First-principles data

Task: estimate the r²SCAN result for tetragonal WRu3 (I4/mmm).
Answer: C11 479 GPa, C12 263 GPa, C13 259 GPa, C33 479 GPa, C44 232 GPa and C66 253 GPa

Task: estimate the r2SCAN+U result for triclinic La2MnFeO6 (P-1).
Answer: C44 67.9 GPa, C55 57.9 GPa, C66 57.7 GPa, C14 -7.9 GPa, C15 -22.3 GPa and C16 22.7 GPa

Q: What does r²SCAN give for monoclinic Ru2As3P (Pm)?
A: The C11 is 344 GPa, the C12 is 112 GPa, the C13 is 106 GPa, the C22 is 280 GPa, the C23 is 43.0 GPa and the C33 is 415 GPa.

Q: What does r2SCAN+U give for orthorhombic MnCO3 (manganous carbonate) (Pnma)?
A: The C11 is 127 GPa, the C12 is 70.0 GPa, the C13 is 80.8 GPa, the C22 is 187 GPa, the C23 is 96.7 GPa and the C33 is 147 GPa.